[LDA] YIrP [P-6m2] (remark: doubtful: it includes the strain energy of another functional's geometry): energy of formation = -1.18 eV per atom
[r²SCAN+rVV10] glassy 65.4HfO₂–11.7La₂O₃–11.7Y₂O₃–11.1SiO₂ (mol%) (remark: a learned potential made the glass; this method failed its lab check; its conductivities tend to be low): Allen-Feldman thermal conductivity at 300 K = 0.786 W/(m K), thermal diffusivity at 300 K = 0.333 mm²/s
[r²SCAN+rVV10] Sr₂YHfAs₄ [P2/m]: colour CIELAB (L*) = 65, colour CIELAB (a*) = -3, colour CIELAB (b*) = 5, colour CIELAB (C*) = 6
[r²SCAN+rVV10] CsHgScSe₃ [Cmcm]: mean electron mass = 1.00 electron masses
[revPBE+D3] C40 TaSi₂ [P6₄22]: lattice constant a = 4.713 Å, lattice constant c = 6.510 Å [experiment: a = 4.771, c = 6.551 Å (CrSi2 type)]
[r²SCAN] ScCuAl [Imma]: electrons per atom (filled shells, Sc 3d) = 1.9, band centre from the Fermi level (filled shells, Sc 3d) = -1.68 eV, electrons per atom (filled shells, Cu 3d) = 9.7, band centre from the Fermi level (filled shells, Cu 3d) = -3.49 eV, electrons per atom (filled shells, Al 3p) = 2.7, band centre from the Fermi level (filled shells, Al 3p) = -3.10 eV
[r²SCAN] Ca₃RhGa₃ [C2/m]: interband ε2 (0.5 eV) = 55, interband ε2 (0.75 eV) = 33, interband ε2 (1 eV) = 24, interband ε2 (1.25 eV) = 24, interband ε2 (1.5 eV) = 23, interband ε2 (2 eV) = 14
[revPBE0] K2LiGaF6 [Fm-3m], at 5 GPa: theoretical band gap = 10.19 eV
[r²SCAN with spin–orbit coupling] K₂S [Fm-3m], electron carriers: Seebeck coefficient at 900 K (doping 1e+18 per cm³) = -512 μV/K, Seebeck coefficient at 900 K (doping 1e+19 per cm³) = -316 μV/K, Seebeck coefficient at 900 K (doping 1e+20 per cm³) = -139 μV/K
[r²SCAN+rVV10] K₂MgPa₂Se₆ [C2/m]: electron mass (at 5° from a) = 2.6 m_e, electron mass (along b) = 2.8 m_e, electron mass (at 5° from the normal to the ab plane) = 13 m_e
[r²SCAN] BaPd₃AsP [Cmcm]: plasma frequency = 2.99 eV, rms Fermi velocity = 4.14 ×10⁵ m/s, resistivity times mean free path = 25.0 ×10⁻¹⁶ Ω m², lowest plasma frequency = 2.09 eV, highest plasma frequency = 3.49 eV, resistivity times mean free path along best axis = 17.8 ×10⁻¹⁶ Ω m²
[r²SCAN] Cs₂TlSbF₆ [R3]: electron mass (in the ab plane) = 0.81 m_e, electron mass (along c) = 0.80 m_e
[r²SCAN+U] FeSb₃(PO₄)₆ [R3], (01-12) facet: surface energy = 1.09 J/m²
[r²SCAN] Zr₄SiC₃ [P6₃/mmc]: resistivity at 300 K of a square wire 8 nm wide in r2SCAN, with any correction for spin-orbit coupling = 46.5 μΩ cm, Drude lifetime of the electrons at 300 K in r2SCAN, with any correction for spin-orbit coupling = 9.3 fs, phonon-limited resistivity at 77 K by Ziman's formula in r2SCAN, with any correction for spin-orbit coupling = 4.13 μΩ cm, plasma energy in r2SCAN, with any correction for spin-orbit coupling = 4.23 eV, rise of the phonon-limited resistivity with temperature at 300 K in r2SCAN, with any correction for spin-orbit coupling = 0.402 % per K, ratio of the highest to the lowest resistivity by direction in r2SCAN, with any correction for spin-orbit coupling = 1.16
[r²SCAN] WS₂O [P6/mmm]: density = 4.831 g/cm³, mean distance to the nearest neighbour = 2.120 Å, lattice constant a = 9.131 Å, lattice constant c = 3.770 Å, mean distance from O to its 2 nearest neighbours = 1.885 Å, mean distance from S to its 2 nearest neighbours = 2.356 Å
[PBEsol+DMFT at 600 K with a fixed double counting] CrFeAl [P3m1], double counting: fixed, kelvin: 600: magnetic ions' share of the states at the poorer edge of the gap by DMFT, taken as 0 if there is no gap or a wide band sets it = 0.00 %